Simulation summary

crystal & space group & functional & theoretical absorption onset relative to the band gap [eV] & direct absorption onset at α = 10 μm⁻¹ [eV] & α$_{direct}$ at λ = 589 nm [per μm] & η$_{max}$ of an ideal 0.5 μm thick solar cell (direct transitions only) [%] \\
\hline
SrSe$_{3}$ & P2$_{1}$, monoclinic & r2SCAN+rVV10 shifted to the HSE06 gap & 0.28 & 2.10 & 11 & 20.5 \\
InSbSe & Pm, monoclinic & r2SCAN+rVV10 shifted to the HSE06 gap & 0.44 & 2.47 & 2.1 & 18.9 \\
PbHgBr$_{2}$ & R-3m, rhombohedral & r2SCAN shifted to the HSE06 gap + spin-orbit coupling & 0.54 & 2.82 & 0.00 & 12.9 \\
CsRb3Cu2P2 & Pm & r2SCAN+rVV10 shifted to the HSE06 gap & 0.25 & 2.53 & 1.5 & 21.1 \\
KMgAs & P4/nmm & r2SCAN+rVV10 shifted to the HSE06 gap & 0.09 & 3.13 & 1.0 & 18.9 \\
PbTiO$_{3}$ & Imma, orthorhombic & r2SCAN shifted to the HSE06 gap & 0.64 & 3.87 & 0.00 & 2.5 \\
GeSi2As4 & I-42m & r2SCAN shifted to the HSE06 gap & 1.12 & 1.98 & 19 & 7.7 \\
Ca$_{2}$OsN$_{4}$ & P2$_{1}$, monoclinic & r2SCAN shifted to the HSE06 gap & 0.13 & 3.33 & 0.00 & 7.9 \\